DFT results

[r²SCAN] NdNiGe (P4/nmm) (remark: 4f moments left out): total spin moment = 0.00 μB/formula unit
[r2SCAN+rVV10] LiScNiSn (F-43m): total spin moment = 0.00 μB/formula unit
[r²SCAN] Ce₂Rh₃Si₅ (Ibam): total spin moment = 0.00 μB/formula unit
[HSE06] BaGa2Sb2O7 (R32): total spin moment = 0.00 μB/formula unit
[r²SCAN] La4PtGa12 (Im-3m): total spin moment = 0.00 μB/formula unit
[r²SCAN] LiBO₂ (R3): total spin moment = 0.00 μB/formula unit
[r²SCAN] MnSnO₄ (I4₁md): total spin moment = 0.00 μB/formula unit
[HSE12] layered perovskite Rb₂MnF₄ (remark: not the ground state): total spin moment = 5.00 μB/formula unit